First-principles data

r²SCAN+U predicts that ordered Mg0.5Zn0.5V2O5 (Amm2, orthorhombic) has a unit cell volume of 406.1 Å³ and a number of atoms in the cell of 32.

PET-OMat-S (machine-learned potential) predicts that Pd4Ni5 (I4/mmm, tetragonal) has a unit cell volume (18 atoms) of 232.4 Å³.

r²SCAN+rVV10 gives In3Se2 (R-3m, rhombohedral) a unit cell volume (hexagonal axes, 15 atoms) of 395.2 Å³ and a volume per atom of 26.35 Å³.

SevenNet-0+D3(BJ) (machine-learned potential) predicts that B3 zinc oxide has a unit cell volume (Z = 4) of 97.17 Å³.

PBEsol predicts that antiperovskite Ca3SnO (Pm-3m) has a unit cell volume of 109.2 Å³, a number of atoms in the cell of 5 and a volume per atom of 21.84 Å³.

PBEsol predicts that ThTlInF6 (P-6, hexagonal) has a unit cell volume (Z = 1) of 153.3 Å³ and a volume per atom of 17.03 Å³.

HSE12s gives BaPdCuGa (R3m) a unit cell volume (hexagonal axes) of 286.5 Å³ and a number of atoms in the cell of 12.

SevenNet-l3i5 (machine-learned potential) predicts that 2H-gold has a unit cell volume of 36.36 Å³ and a number of atoms in the cell of 2.

r²SCAN predicts that YCu4Si3 (P4/mmm, tetragonal) has a unit cell volume (8 atoms) of 119.0 Å³.

LDA predicts that BaCaTi2O6 (P4/mmm) has a unit cell volume of 116.9 Å³ and a number of atoms in the cell of 10.

r²SCAN+rVV10 predicts that Ba6Pt2Si (P-3m1, trigonal) has a unit cell volume (9 atoms) of 421.7 Å³.

r²SCANh predicts that BiCu24As7SeS31 (Cm, monoclinic) has a unit cell volume (128 atoms) of 2358 Å³ and a volume per atom of 18.42 Å³.